Q: What does DFT-r2SCAN give for ZrWMo<sub>14</sub> (No. 65)?
A: The energy above hull is 19 meV/atom, the cohesive energy is 5.79 eV/atom, the states at Fermi level is 0.49 per eV per atom, the unenhanced Sommerfeld coefficient is 18.4 mJ/(mol K²), the density is 10.53 g/cm³ and the formation energy with spin-orbit coupling is -0.005 eV/atom.

Q: What does DFT-r2SCAN give for Ta<sub>3</sub>Rh<sub>3</sub>Pd<sub>2</sub> (No. 47)?
A: The energy above hull is 87 meV/atom, the cohesive energy is 6.50 eV/atom, the states at Fermi level is 0.73 per eV per atom, the unenhanced Sommerfeld coefficient is 13.84 mJ/(mol K²), the density is 14.46 g/cm³ and the formation energy with spin-orbit coupling is -0.454 eV/atom.

Task: estimate the r2SCAN+rVV10 result for Na<sub>4</sub>Sc<sub>3</sub>PaTe<sub>8</sub> (No. 166).
Answer: energy above hull 20 meV/atom, cohesive energy 4.06 eV/atom, states at Fermi level 0.36 per eV per atom, unenhanced Sommerfeld coefficient 13.8 mJ/(mol K²), density 5.23 g/cm³ and formation energy with spin-orbit coupling -1.301 eV/atom

Task: estimate the r2SCAN+rVV10 result for YSc<sub>2</sub>Sb (No. 63).
Answer: energy above hull 87 meV/atom, cohesive energy 4.58 eV/atom, states at Fermi level 0.85 per eV per atom, unenhanced Sommerfeld coefficient 8.04 mJ/(mol K²), density 4.82 g/cm³ and formation energy with spin-orbit coupling -0.685 eV/atom

Task: estimate the r2SCAN+rVV10 result for Cu2MnAlTe4 (I-42m).
Answer: vibrational entropy (50 K) 55.2 J/(mol K), vibrational entropy (100 K) 131.2 J/(mol K), vibrational entropy (200 K) 243.2 J/(mol K), vibrational entropy (298 K) 317.6 J/(mol K), vibrational entropy (600 K) 453.6 J/(mol K) and vibrational entropy (1000 K) 554.4 J/(mol K)

Q: What does PBEsol+DMFT give for TaNb2N3 (P4/mmm)?
A: The electronic heat capacity coefficient γ is 11.652 mJ/(mol K²).

Task: estimate the DFT-r2SCAN result for Ag<sub>9</sub>Au<sub>2</sub>Sb (No. 123).
Answer: energy above hull 24 meV/atom, cohesive energy 2.95 eV/atom, states at Fermi level 0.29 per eV per atom, unenhanced Sommerfeld coefficient 8.2 mJ/(mol K²), density 11.44 g/cm³ and formation energy with spin-orbit coupling -0.014 eV/atom

Task: estimate the r2SCAN+rVV10 result for AgCd<sub>2</sub>GaSe<sub>4</sub> (No. 121).
Answer: isochoric heat capacity (50 K) 85.6 J/(mol K), isochoric heat capacity (100 K) 144.8 J/(mol K), isochoric heat capacity (200 K) 181.6 J/(mol K), isochoric heat capacity (298 K) 191.2 J/(mol K), isochoric heat capacity (600 K) 197.6 J/(mol K) and isochoric heat capacity (1000 K) 198.4 J/(mol K)

Task: estimate the DFT-PBEsol result for InAlPSb (No. 17).
Answer: lowest optical phonon at the zone centre (negative if imaginary) 45.86 cm⁻¹, mean linear thermal expansion coefficient at 300 K 3.704 10⁻⁶/K, mean Grüneisen parameter at 300 K 0.473, heat capacity at constant pressure at 300 K 91.16 J/(mol K) and entropy at 298.15 K 133.36 J/(mol K)

Q: What does DFT-PBEsol give for ZnInGaTe<sub>4</sub> (No. 82)?
A: The mean linear thermal expansion coefficient at 300 K is 8.857 10⁻⁶/K, the mean Grüneisen parameter at 300 K is 0.668, the heat capacity at constant pressure at 300 K is 169.96 J/(mol K) and the entropy at 298.15 K is 306.74 J/(mol K).

Q: What does PBEsol+DMFT give for trigonal PtVSe2Te2 (No. 164)?
A: The electronic heat capacity coefficient γ is 24.738 mJ/(mol K²).

Task: estimate the DFT-PBEsol result for Sc<sub>3</sub>GaN<sub>4</sub> (No. 65).
Answer: lowest optical phonon at the zone centre (negative if imaginary) 95.59 cm⁻¹, mean linear thermal expansion coefficient at 300 K 9.927 10⁻⁶/K, mean Grüneisen parameter at 300 K 2.117, heat capacity at constant pressure at 300 K 156.96 J/(mol K) and entropy at 298.15 K 139.92 J/(mol K)

Task: estimate the DFT-r2SCAN result for Ca2In5Sn (Pbam).
Answer: energy above hull 35 meV/atom, cohesive energy 2.84 eV/atom, states at Fermi level 0.45 per eV per atom, unenhanced Sommerfeld coefficient 8.48 mJ/(mol K²), density 6.20 g/cm³ and formation energy with spin-orbit coupling -0.413 eV/atom

Q: What does r2SCAN+U give for CrWO4 (Cmmm)?
A: The isochoric heat capacity (50 K) is 10.2 J/(mol K), the isochoric heat capacity (100 K) is 34.8 J/(mol K), the isochoric heat capacity (200 K) is 81.0 J/(mol K), the isochoric heat capacity (298 K) is 107.4 J/(mol K), the isochoric heat capacity (600 K) is 136.2 J/(mol K) and the isochoric heat capacity (1000 K) is 144.6 J/(mol K).

Q: What does DFT-r2SCAN give for Ga2O3 (R-3)?
A: The lowest optical phonon at the zone centre (negative if imaginary) is 141.8 cm⁻¹, the mean linear thermal expansion coefficient at 300 K is 5.182 10⁻⁶/K, the mean Grüneisen parameter at 300 K is 0.948, the heat capacity at constant pressure at 300 K is 93.10 J/(mol K) and the entropy at 298.15 K is 84.75 J/(mol K).
In experiments on Ga2O3 (C2/m), the linear thermal expansion coefficient is 7 10⁻⁶/K and the heat capacity is 91.8 J/(mol K) (298 K). In experiments on Ga2O3 (β, C2/m), the standard entropy is 20.31 cal/(mol K) (298 K).

Q: What does PBEsol+DMFT give for MoNb<sub>2</sub>W<sub>3</sub> (No. 123)?
A: The electronic heat capacity coefficient γ is 5.892 mJ/(mol K²).

Task: estimate the PBEsol+DMFT result for CuInNO (No. 26).
Answer: electronic heat capacity coefficient γ 4.656 mJ/(mol K²)

Q: What does DFT-r2SCAN give for CaYAg6 (C2/m)?
A: The energy above hull is 62 meV/atom, the cohesive energy is 3.11 eV/atom, the states at Fermi level is 0.44 per eV per atom, the unenhanced Sommerfeld coefficient is 8.24 mJ/(mol K²) and the density is 7.97 g/cm³.

Q: What does DFT-r2SCAN give for V<sub>5</sub>RhSi<sub>2</sub> (No. 115)?
A: The energy above hull is 0.0 meV/atom, the cohesive energy is 5.38 eV/atom, the states at Fermi level is 0.69 per eV per atom, the unenhanced Sommerfeld coefficient is 13.04 mJ/(mol K²) and the density is 6.74 g/cm³.

Task: estimate the DFT-r2SCAN result for Sr<sub>4</sub>Pt<sub>3</sub>Zn (No. 25).
Answer: energy above hull 33 meV/atom, cohesive energy 3.98 eV/atom, states at Fermi level 0.42 per eV per atom, unenhanced Sommerfeld coefficient 8.00 mJ/(mol K²), density 7.55 g/cm³ and formation energy with spin-orbit coupling -0.721 eV/atom

Task: estimate the DFT-r2SCAN result for barium carbonate (BaCO3) (No. 160).
Answer: isochoric heat capacity (50 K) 24.0 J/(mol K), isochoric heat capacity (100 K) 51.5 J/(mol K), isochoric heat capacity (200 K) 71.5 J/(mol K), isochoric heat capacity (298 K) 83.0 J/(mol K), isochoric heat capacity (600 K) 104.5 J/(mol K) and isochoric heat capacity (1000 K) 115.5 J/(mol K)
Measurements on BaCO3 (witherite, Pnma) find a heat capacity of 85.4 J/(mol K) (298.15 K).

Task: estimate the DFT-r2SCAN result for Co<sub>5</sub>Ir<sub>3</sub> (No. 65).
Answer: energy above hull 61 meV/atom, cohesive energy 5.56 eV/atom, states at Fermi level 0.82 per eV per atom, unenhanced Sommerfeld coefficient 15.52 mJ/(mol K²), density 14.46 g/cm³ and formation energy with spin-orbit coupling 0.058 eV/atom

Q: What does DFT-r2SCAN give for pure NiIn?
A: The volume change on forming from the elements is -7.49 %, the heat of formation is -42.92 kJ/mol and the energy above competing phases is -7.08 kJ/mol.

Task: estimate the DFT-r2SCAN result for CaLaRh4In2 (P-6m2).
Answer: energy above hull 108 meV/atom, cohesive energy 4.60 eV/atom, states at Fermi level 0.53 per eV per atom, unenhanced Sommerfeld coefficient 10.00 mJ/(mol K²) and density 8.32 g/cm³